## SSeTe2Zr2 (Pm, monoclinic)
rVV10 results
conventional cell volume: 168.4 Å³
number of atoms in the cell: 6

## Ag2CdPbO4 (I-42m)
MACE-MPA-0 (machine-learned potential) results
conventional cell volume: 286.6 Å³
number of atoms in the cell: 16

## MnFeCoNi (P4mm)
DFT-r2SCAN results
conventional cell volume (Z = 1): 47.72 Å³
volume per atom: 11.93 Å³

## BaHfS4 (C2/c, monoclinic)
DFT-PBEsol results
conventional cell volume: 693.2 Å³
number of formula units Z: 4